Calculated properties

At the r²SCAN level, orthorhombic Al3Au4Sc2 in Cmce, No. 64 shows a lightness (L*) of 76, a CIE 1976 a* coordinate of 2, a color parameter b* of 7 and a chroma (C*_ab) of 8. At the r²SCAN level, hexagonal Ba2Sn3Zn6 in P-62m, No. 189 shows a lightness (L*) of 80, a CIE 1976 a* coordinate of -1, a color parameter b* of -1 and a chroma (C*_ab) of 2. At the r²SCAN level, orthorhombic Ca2NiPdZn in Imm2, No. 44 shows a lightness (L*) of 78, a CIE 1976 a* coordinate of 1, a color parameter b* of 2 and a chroma (C*_ab) of 2. According to r2SCAN+rVV10, tetragonal BaCaRh2Si2 in P4mm, No. 99 has a lightness (L*) of 73, a CIE 1976 a* coordinate of 1, a color parameter b* of 9 and a chroma (C*_ab) of 9.